Computed values

Mn-Co-Sn compound Mn₂CoSn₃ (No. 65) by DFT (r2SCAN) → volume of the conventional unit cell 231.1 Å³, number of atoms in the cell 12
AlBNAs (No. 160) by DFT-PBEsol → volume of the conventional unit cell (hexagonal axes, 12 atoms) 148.8 Å³
TiTaV₂O₅N (No. 1) by r²SCAN+U → volume of the conventional unit cell 109.7 Å³, number of formula units Z 1
Ca₂Mg(BO₃)₂ (No. 12) by DFT (r2SCAN) → volume of the conventional unit cell 227.3 Å³, number of formula units Z 2
Pt-Cu-Ga-In compound PtCuGaIn (No. 216) by mBEEF → volume of the conventional unit cell (16 atoms) 248.5 Å³
BaNi₄Sb₁₂ (barium nickel antimonide) (No. 204) by DFT (r2SCAN) → volume of the conventional unit cell (Z = 2) 808.2 Å³
TiV2RuO6 (R3) by DFT (r2SCAN) → volume of the conventional unit cell (hexagonal axes, 30 atoms) 307.5 Å³, volume per atom 10.25 Å³
ordered Sc₀.₆Ga₀.₄N (No. 71) by hybrid DFT (HSE06) → volume of the conventional unit cell 212.2 Å³, number of atoms in the cell 20
α-ThSi2-type lanthanum disilicide (No. 141) by DFT-PBE → volume of the conventional unit cell 260.9 Å³, number of formula units Z 4
Ba-Cd compound BaCd₂ (No. 74) by PET-MAD-S 1.6 (machine-learned potential) → volume of the conventional unit cell 376.9 Å³, number of formula units Z 4, volume per atom 31.41 Å³
SrAlGeH (No. 156) by DFT-PBE → volume of the conventional unit cell (Z = 1) 78.56 Å³
InN (F-43m) by PET-OMat-S (machine-learned potential) → volume of the conventional unit cell (Z = 4) 128.8 Å³, volume per atom 16.10 Å³
SrCaRu2O6 (I-42m) by DFT-PBEsol → volume of the conventional unit cell 230.7 Å³, number of formula units Z 2
ScBiS₂ (scandium bismuth sulfide) (No. 15) by DFT (r2SCAN) → volume of the conventional unit cell (16 atoms) 396.0 Å³
Nb-Rh compound NbRh₂ (No. 63) by hybrid DFT (HSE06) → volume of the conventional unit cell 177.9 Å³, number of atoms in the cell 12
rock salt hafnium nitride by DFT-PBEsol → volume of the conventional unit cell 90.94 Å³, number of formula units Z 4
CsLaHgTe₃ (cesium lanthanum mercury telluride) (No. 63) by r²SCAN+rVV10 → volume of the conventional unit cell (Z = 4) 933.4 Å³
Hf2Nb2In (I4/mmm) by BEEF-vdW → volume of the conventional unit cell 205.4 Å³, number of atoms in the cell 10
Sr2Ca2SnS5 (C2) by DFT (r2SCAN) → volume of the conventional unit cell 509.4 Å³, number of atoms in the cell 20, volume per atom 25.47 Å³
NaBeBi (P63/mmc) by BEEF-vdW → volume of the conventional unit cell (6 atoms) 153.2 Å³
NaY₃SiS₇ (No. 173) by DFT (r2SCAN) → volume of the conventional unit cell (Z = 2) 491.8 Å³
Co6InN3 (Cm) by DFT (r2SCAN) → volume of the conventional unit cell 221.6 Å³, number of atoms in the cell 20, volume per atom 11.08 Å³
CaCu2Si (R-3m) by DFT-PBEsol → volume of the conventional unit cell (hexagonal axes) 211.7 Å³, number of formula units Z 3
wurtzite SnC (P63mc) by optB88-vdW → volume of the conventional unit cell (Z = 2) 67.15 Å³